tetragonal ZrPd (P4/nmm, no. 129)
functional: rev-vdW-DF2
unit-cell volume: 74.02 Å³
number of atoms in the cell: 4
volume per atom: 18.51 Å³